Compound & Symmetry & System & Theory & Result \\
\hline
Mg$_6$ZrO$_8$ & #225 & n-type carriers & HSE06 with spin–orbit coupling & S (300 K, doping 1e+18 cm⁻³) -368 μV K⁻¹; S (300 K, doping 1e+19 cm⁻³) -176 μV K⁻¹; S (300 K, doping 1e+20 cm⁻³) -82 μV K⁻¹ \\
AuAlS$_2$ & #13 & - & r²SCAN & avg. Bader charge (Au) 0.20 e; avg. Bader charge (Al) 2.36 e; avg. Bader charge (S) -1.28 e \\